First-principles data

r2SCAN+rVV10 gives Sr2MnHfSe5 (Cmc21) (at 300 K) a percentage ratio of third-order to harmonic forces under classical thermal sampling of 20, a four-phonon scattering as a percentage of all scattering of heat-carrying phonons of 13 and a percentage contribution of tunneling to thermal conductivity of 16.
r2SCAN+U gives Mg6NiMnO8 (P4/mmm) (at 300 K) a percentage ratio of third-order to harmonic forces under classical thermal sampling of 14 and a four-phonon scattering as a percentage of all scattering of heat-carrying phonons of 5.
r2SCAN meta-GGA gives akimotoite (MgO3Si) (for T = 600 K) a percentage ratio of third-order to harmonic forces under classical thermal sampling of 14, a four-phonon scattering as a percentage of all scattering of heat-carrying phonons of 6 and a percentage contribution of tunneling to thermal conductivity of 8.
r2SCAN+rVV10 gives CeK3Se6Y2 (C2/m) (for T = 600 K) a percentage ratio of third-order to harmonic forces under classical thermal sampling of 28, a four-phonon scattering as a percentage of all scattering of heat-carrying phonons of 16 and a percentage contribution of tunneling to thermal conductivity of 16.
r2SCAN meta-GGA predicts that V2C (P-3m1) (at 600 K) has a percentage ratio of third-order to harmonic forces under classical thermal sampling of 17, a four-phonon scattering as a percentage of all scattering of heat-carrying phonons of 11 and a percentage contribution of tunneling to thermal conductivity of 0.00.
r2SCAN+rVV10 predicts that MgSe4SnZn (I-4) (for T = 300 K) has a percentage ratio of third-order to harmonic forces under classical thermal sampling of 19, a four-phonon scattering as a percentage of all scattering of heat-carrying phonons of 8 and a percentage contribution of tunneling to thermal conductivity of 1.
r2SCAN meta-GGA gives Cr (Pm-3n) (at 300 K) a percentage ratio of third-order to harmonic forces under classical thermal sampling of 9, a four-phonon scattering as a percentage of all scattering of heat-carrying phonons of 8 and a percentage contribution of tunneling to thermal conductivity of 1.